Calculated properties

[PBE] CaReSbBi [I4/mmm]: unit cell volume = 403.7 Å³, number of formula units Z = 4, volume per atom = 25.23 Å³
[PBEsol] Co6IrTa [P4/mmm]: cell volume (8 atoms) = 91.20 Å³
[HSE06] SnZrO4 [Cmmm]: unit cell volume (12 atoms) = 149.0 Å³
[PBEsol] Ta2CrSe4 [C2/m]: conventional cell volume (14 atoms) = 263.3 Å³